First-principles data

crystal	symmetry	system	method	remark	result
Fe7Rh	Im-3m, cubic	(110) face	RPBE	-	adsorption energy of O by RPBE -0.74 eV; adsorption energy of C by RPBE 1.26 eV; adsorption energy of C less that of O by RPBE 2.006 eV
manganese(II) hexafluorotitanate	Fm-3m, cubic	-	DFT (PBEsol)	doubtful: two programs disagree under PBEsol	lowest optical phonon at the zone centre (negative if imaginary) -26.69 cm⁻¹
ordered Hg0.5Zn0.5Se	Pmn21, orthorhombic	-	r²SCAN+rVV10	-	rms displacement along one axis at 0 K (Hg) 0.052 Å; rms displacement along one axis at 0 K (Zn) 0.051 Å; rms displacement along one axis at 0 K (Se) 0.047 Å
orthorhombic lithium copper vanadate	-	-	r2SCAN meta-GGA	-	highest phonon frequency 947 cm-1; highest longitudinal phonon frequency at gamma 946 cm-1; mean phonon frequency 381 cm-1; Debye temperature of the mean phonon frequency 731 K; widest phonon gap 66 cm-1; zero point energy 70.8 meV/atom
MgZrTeO6	P-31c	-	r2SCAN meta-GGA	-	bulk over shear modulus 2.03; longitudinal sound speed 6.21 km/s; transverse sound speed 3.38 km/s; mean sound speed 3.77 km/s; Debye temperature 491 K; minimum lattice thermal conductivity 1.4 W/(m K)
Cu2NiSiS4	Fmm2	-	r2SCAN meta-GGA	-	mean Bader basin volume (Cu) 13.2 Å³; mean Bader basin volume (Ni) 13.0 Å³; mean Bader basin volume (Si) 6.1 Å³; mean Bader basin volume (S) 23.4 Å³
AgCdInS3	Cm, monoclinic	-	r²SCAN+rVV10	-	bulk modulus 62 GPa
Na3PdRh3O8	R-3m, rhombohedral	-	r2SCAN meta-GGA	-	nearest neighbours (Pd–O) 2.03 Å; nearest neighbours (Rh–O) 2.06 Å; nearest neighbours (Na–O) 2.37 Å
ordered In0.125Al0.875N	Cm, monoclinic	at T = 600 K	r2SCAN meta-GGA	-	cubic forces at classical thermal displacements percent of harmonic 17; four phonon percent of heat carrying phonons scattering 5
Sc6C2Sb3	I4/mmm, tetragonal	-	r2SCAN meta-GGA	-	bulk modulus 83 GPa
Co2UN2	P21/c, monoclinic	-	r2SCAN meta-GGA	the magnetic order is undecided	net magnetic moment 0.70 μB/atom
ordered AlAs0.8Sb0.2	I-4m2, tetragonal	uniaxial [001] strain of -1%	r2SCAN meta-GGA	-	lowest optical phonon at the zone centre (negative if imaginary) 64.68 cm⁻¹; mean lattice thermal conductivity at 300 K 47.90 W/(m K); lattice thermal conductivity across the c axis at 300 K 57.21 W/(m K); mean lattice thermal conductivity at 300 K with a single isotope of each element 48.42 W/(m K)
Hf2CuIn	P4/mmm, tetragonal	-	PET-OMat-S (machine-learned potential)	-	volume 19.2 Å³/atom
Er3BeCrS7	P63, hexagonal	-	r²SCAN shifted to the HSE06 gap	4f levels left out	theoretical onset above band gap 0.03 eV; onset of direct absorption at 10 per μm 3.16 eV; direct absorption at 589 nm 0.00 per μm; efficiency of an ideal solar cell 0.5 μm thick by direct absorption 19.2 %
Ba7Ga(BO3)6	R-3	-	r2SCAN meta-GGA	-	volume 14.7 Å³/atom
NiCuZn2	Fm-3m, cubic	-	r2SCAN meta-GGA	-	reflectance (450 nm) 51 %; reflectance (550 nm) 43 %; reflectance (633 nm) 67 %; reflectance (650 nm) 69 %